Simulation summary

At the r²SCAN level, CaY2Rh2 in P4/mbm shows a PDOS(E_F) of calcium 3d orbitals per eV per atom of Ca of 0.28, a PDOS(E_F) of yttrium 4d orbitals per eV per atom of Y of 0.56 and a PDOS(E_F) of rhodium 4d orbitals per eV per atom of Rh of 0.38. At the r²SCAN level, Zr2CoPt in #38 shows a PDOS(E_F) of zirconium 4d orbitals per eV per atom of Zr of 0.79, a PDOS(E_F) of cobalt 3d orbitals per eV per atom of Co of 0.42 and a PDOS(E_F) of platinum 5d orbitals per eV per atom of Pt of 0.13. At the r²SCAN level, ScZr2InC in #123 shows a PDOS(E_F) of scandium 3d orbitals per eV per atom of Sc of 0.52, a PDOS(E_F) of zirconium 4d orbitals per eV per atom of Zr of 0.80, a PDOS(E_F) of indium 5s orbitals per eV per atom of In of 0.001, a PDOS(E_F) of indium 5p orbitals per eV per atom of In of 0.020 and a PDOS(E_F) of carbon 2p orbitals per eV per atom of C of 0.057. At the r²SCAN level, MnTi4N5 in I4/mmm shows a PDOS(E_F) of manganese 3d orbitals per eV per atom of Mn of 0.43, a PDOS(E_F) of titanium 3d orbitals per eV per atom of Ti of 0.63 and a PDOS(E_F) of nitrogen 2p orbitals per eV per atom of N of 0.11. According to r²SCAN, Sc3RhInGa2Ge2 in Amm2 has a PDOS(E_F) of scandium 3d orbitals per eV per atom of Sc of 0.54, a PDOS(E_F) of rhodium 4d orbitals per eV per atom of Rh of 0.21, a PDOS(E_F) of indium 5s orbitals per eV per atom of In of 0.008, a PDOS(E_F) of indium 5p orbitals per eV per atom of In of 0.15, a PDOS(E_F) of gallium 4s orbitals per eV per atom of Ga of 0.013 and a PDOS(E_F) of gallium 4p orbitals per eV per atom of Ga of 0.13. According to r²SCAN, BaIr2Ga9 in #191 has a PDOS(E_F) of barium 5d orbitals per eV per atom of Ba of 0.17, a PDOS(E_F) of iridium 5d orbitals per eV per atom of Ir of 0.13, a PDOS(E_F) of gallium 4s orbitals per eV per atom of Ga of 0.020 and a PDOS(E_F) of gallium 4p orbitals per eV per atom of Ga of 0.12. According to r²SCAN, La4Rh3Si in #25 has a PDOS(E_F) of lanthanum 5d orbitals per eV per atom of La of 0.52, a PDOS(E_F) of lanthanum 4f orbitals per eV per atom of La of 0.062, a PDOS(E_F) of rhodium 4d orbitals per eV per atom of Rh of 0.24 and a PDOS(E_F) of silicon 3p orbitals per eV per atom of Si of 0.60. According to r²SCAN, MgInGa4 in F-43m has a PDOS(E_F) of indium 5s orbitals per eV per atom of In of 0.19, a PDOS(E_F) of indium 5p orbitals per eV per atom of In of 0.35, a PDOS(E_F) of gallium 4s orbitals per eV per atom of Ga of 0.12 and a PDOS(E_F) of gallium 4p orbitals per eV per atom of Ga of 0.34. According to r²SCAN, Ti3Mn4Si4 in #71 has a PDOS(E_F) of titanium 3d orbitals per eV per atom of Ti of 0.54, a PDOS(E_F) of manganese 3d orbitals per eV per atom of Mn of 0.47 and a PDOS(E_F) of silicon 3p orbitals per eV per atom of Si of 0.11. According to r²SCAN, LaCuZn4 in P-6m2 has a PDOS(E_F) of lanthanum 5d orbitals per eV per atom of La of 0.93, a PDOS(E_F) of lanthanum 4f orbitals per eV per atom of La of 0.12, a PDOS(E_F) of copper 3d orbitals per eV per atom of Cu of 0.083 and a PDOS(E_F) of zinc 3d orbitals per eV per atom of Zn of 0.008. At the r²SCAN level, Tm3Ir in #62 shows a PDOS(E_F) of thulium 5d orbitals per eV per atom of Tm of 0.74 and a PDOS(E_F) of iridium 5d orbitals per eV per atom of Ir of 0.21. At the r²SCAN level, Pr2Ni2Sn in #71 shows a PDOS(E_F) of praseodymium 5d orbitals per eV per atom of Pr of 0.82, a PDOS(E_F) of nickel 3d orbitals per eV per atom of Ni of 0.47, a PDOS(E_F) of tin 5s orbitals per eV per atom of Sn of 0.037 and a PDOS(E_F) of tin 5p orbitals per eV per atom of Sn of 0.38. According to r²SCAN, Hf2FeRh in P4/mmm has a PDOS(E_F) of hafnium 5d orbitals per eV per atom of Hf of 0.46, a PDOS(E_F) of iron 3d orbitals per eV per atom of Fe of 0.39 and a PDOS(E_F) of rhodium 4d orbitals per eV per atom of Rh of 0.37. According to r²SCAN, Li4CuPu3Se8 in C2/m has a PDOS(E_F) of copper 3d orbitals per eV per atom of Cu of 0.018, a PDOS(E_F) of plutonium 6d orbitals per eV per atom of Pu of 0.040, a PDOS(E_F) of plutonium 5f orbitals per eV per atom of Pu of 2.31 and a PDOS(E_F) of selenium 4p orbitals per eV per atom of Se of 0.038. According to r²SCAN, Sr2Zn2In in C2/c has a PDOS(E_F) of strontium 4d orbitals per eV per atom of Sr of 0.52, a PDOS(E_F) of zinc 3d orbitals per eV per atom of Zn of 0.005, a PDOS(E_F) of indium 5s orbitals per eV per atom of In of 0.025 and a PDOS(E_F) of indium 5p orbitals per eV per atom of In of 0.46. At the r²SCAN level, Fe2Co4AlSi in #166 shows a PDOS(E_F) of iron 3d orbitals per eV per atom of Fe of 0.066, a PDOS(E_F) of cobalt 3d orbitals per eV per atom of Co of 0.12, a PDOS(E_F) of aluminum 3p orbitals per eV per atom of Al of 0.16 and a PDOS(E_F) of silicon 3p orbitals per eV per atom of Si of 0.20. At the r²SCAN level, CaCu4Ga in #187 shows a PDOS(E_F) of calcium 3d orbitals per eV per atom of Ca of 0.26, a PDOS(E_F) of copper 3d orbitals per eV per atom of Cu of 0.10, a PDOS(E_F) of gallium 4s orbitals per eV per atom of Ga of 0.072 and a PDOS(E_F) of gallium 4p orbitals per eV per atom of Ga of 0.55. At the r²SCAN level, Sc2Cr4Fe3C3 in #15 shows a PDOS(E_F) of scandium 3d orbitals per eV per atom of Sc of 0.31, a PDOS(E_F) of chromium 3d orbitals per eV per atom of Cr of 1.00, a PDOS(E_F) of iron 3d orbitals per eV per atom of Fe of 0.71 and a PDOS(E_F) of carbon 2p orbitals per eV per atom of C of 0.080. According to r²SCAN, YMgAu2 in P4/mmm has a PDOS(E_F) of yttrium 4d orbitals per eV per atom of Y of 0.75 and a PDOS(E_F) of gold 5d orbitals per eV per atom of Au of 0.066. At the r²SCAN level, Sc2Ir2Ga in #71 shows a PDOS(E_F) of scandium 3d orbitals per eV per atom of Sc of 0.46, a PDOS(E_F) of iridium 5d orbitals per eV per atom of Ir of 0.29, a PDOS(E_F) of gallium 4s orbitals per eV per atom of Ga of 0.046 and a PDOS(E_F) of gallium 4p orbitals per eV per atom of Ga of 0.35. At the r²SCAN level, RhIr in #141 shows a PDOS(E_F) of rhodium 4d orbitals per eV per atom of Rh of 1.11 and a PDOS(E_F) of iridium 5d orbitals per eV per atom of Ir of 0.79. According to r²SCAN, Pd5Sb in #12 has a PDOS(E_F) of palladium 4d orbitals per eV per atom of Pd of 0.39, a PDOS(E_F) of antimony 5s orbitals per eV per atom of Sb of 0.084 and a PDOS(E_F) of antimony 5p orbitals per eV per atom of Sb of 0.41. According to r²SCAN, CaLaCuAu in #216 has a PDOS(E_F) of calcium 3d orbitals per eV per atom of Ca of 0.43, a PDOS(E_F) of lanthanum 5d orbitals per eV per atom of La of 1.13, a PDOS(E_F) of lanthanum 4f orbitals per eV per atom of La of 0.14, a PDOS(E_F) of copper 3d orbitals per eV per atom of Cu of 0.094 and a PDOS(E_F) of gold 5d orbitals per eV per atom of Au of 0.067. According to r²SCAN, Ni2Be4Si in P63mc has a PDOS(E_F) of nickel 3d orbitals per eV per atom of Ni of 0.14 and a PDOS(E_F) of silicon 3p orbitals per eV per atom of Si of 0.052.